Q: What does r2SCAN give for NiP4 (C2/m)?
A: The NN P–P separation is 2.20 Å and the shortest Ni–P bond length is 2.24 Å.

Q: What does r2SCAN give for Ca5Si4 (C2/m)?
A: The NN Si–Si separation is 2.44 Å and the shortest Ca–Si bond length is 3.02 Å.

Q: What does r2SCAN give for ZrPd6Bi (P4/mmm)?
A: The NN Pd–Pd separation is 2.80 Å, the shortest Zr–Pd bond length is 2.80 Å and the shortest Pd–Bi bond length is 2.86 Å.

Task: estimate the r²SCAN+U+rVV10 result for CsBiCo2Br8 (R-3).
Answer: shortest Co–Br bond length 2.34 Å, shortest Bi–Br bond length 2.87 Å and shortest Cs–Br bond length 3.85 Å

Task: estimate the r²SCAN+U result for FeZrF6 (P-1).
Answer: shortest Zr–F bond length 2.01 Å and shortest Fe–F bond length 2.02 Å

Task: estimate the r²SCAN+U result for Mn3Cr3Nb2O16 (P1).
Answer: shortest Cr–O bond length 1.81 Å, shortest Mn–O bond length 1.86 Å and shortest Nb–O bond length 1.87 Å

Task: estimate the r²SCAN+U result for Rb2NaUCl8 (P2/m).
Answer: shortest U–Cl bond length 2.53 Å, shortest Na–Cl bond length 2.55 Å and shortest Rb–Cl bond length 3.10 Å

Task: estimate the r2SCAN result for LiPb2OsO6 (I4/m).
Answer: shortest Os–O bond length 1.87 Å, shortest Li–O bond length 2.10 Å and shortest Pb–O bond length 2.55 Å